Calculations on BaP₂ in P2₁/c, #14 with r2SCAN+rVV10 yield a computed Kane energy EP of the lowest direct interband transition of 0.24 eV.
Calculations on trirutile-type MoNbLiO₆ with r2SCAN yield a computed Kane energy EP of the lowest direct interband transition of 0.00 eV.
Calculations on Au₂CuK₃As₂ in C2/m, #12 with r2SCAN+rVV10 yield a computed Kane energy EP of the lowest direct interband transition of 1.53 eV.
Calculations on CsBaAs in P4/nmm with r2SCAN+rVV10 yield a computed Kane energy EP of the lowest direct interband transition of 0.00 eV.
With r2SCAN, we obtain for TiCa₃BaN₄ in I4₁/a, #88 a computed Kane energy EP of the lowest direct interband transition of 0.19 eV.
With r2SCAN+rVV10, we obtain for Au₂Li₃I₅ in C222₁, #20 (gap: HSE06, wavelength: 589, thickness: 500) a computed Kane energy EP of the lowest direct interband transition of 0.00 eV.
Calculations on CsK3Pd2H4 in P4/mmm (gap: HSE06, wavelength: 589, thickness: 500) with r2SCAN yield a computed Kane energy EP of the lowest direct interband transition of 0.00 eV.
Calculations on AuCuS in Fd3̄m, #227 with r2SCAN yield a computed Kane energy EP of the lowest direct interband transition of 3.78 eV.